## ordered MgSn0.5Si0.5As2 [I-4]
hybrid DFT (HSE06) results
volume of the unit cell (16 atoms): 406.4 Å³